Within r²SCAN with HSE06's shift, amorphous Bi39Zr24Ba10Te27 oxide (remark: a learned potential made the glass) is found to have a theoretical optical band gap (Tauc) of 3.625 eV and an index of refraction at 633 nm of 2.121.
amorphous Hf61La23Si16 oxide was studied in r²SCAN with HSE06's shift (remark: a learned potential made the glass), where its theoretical optical band gap (Tauc) equals 5.700 eV and its index of refraction at 633 nm equals 1.987.